Crystal	Symmetry	Case	Theory	Result
NaSrFe<sub>4</sub>As<sub>4</sub>	No. 65	Fe-57 Moessbauer spectrometry	r²SCAN	Fe Mössbauer isomer shift with respect to α-iron 0.34 mm/s; iron quadrupole splitting Δ 0.56 mm/s; V<sub>zz</sub> at the Fe nucleus 3.00 ×10²¹ V/m²; Fe-site field-gradient asymmetry parameter 0.89; spin magnetic moment in the Fe atomic sphere 2.87 Bohr magnetons
C9H11BBrF4FeO2Sb	P-1	57Fe Mössbauer spectrum	r2SCAN+rVV10	Fe Mössbauer isomer shift with respect to α-iron -0.04 mm/s; iron quadrupole splitting Δ 1.56 mm/s; V<sub>zz</sub> at the Fe nucleus 9.26 ×10²¹ V/m²; Fe-site field-gradient asymmetry parameter 0.28